Simulation summary

Se4SnTi (C2/m, monoclinic) by r2SCAN+rVV10 => elastic constant (C44) 27.3 GPa, elastic constant (C55) 17.6 GPa, elastic constant (C66) 17.0 GPa, elastic constant (C15) -7.2 GPa, elastic constant (C25) -6.5 GPa, elastic constant (C35) -22.4 GPa
AuGePd6Sr2 (C2/m, monoclinic) by DFT-r2SCAN => mean Bader charge (Sr) 1.45 e, mean Bader charge (Pd) -0.44 e, mean Bader charge (Au) -0.58 e, mean Bader charge (Ge) 0.34 e